{"compound": "Ca2Ag5Al5", "space_group": "Pmmm", "method": "DFT-r2SCAN", "real part of the dielectric function at 633 nm": -1.1, "Im(ε) at 633 nm": 19}
{"compound": "Y2Ag2Ge3", "space_group": "Cmcm", "method": "DFT-r2SCAN", "real part of the dielectric function at 633 nm": 7.4, "Im(ε) at 633 nm": 23}